Computed values

UNi2Si2 [P4/nmm]; HSE06; D(E) averaged from about 0.2 eV below to about 0.2 eV above EF 0.325 states/eV per atom; spin polarization near EF 2.15 %; maximum atom-resolved spin moment 1.937 μ_B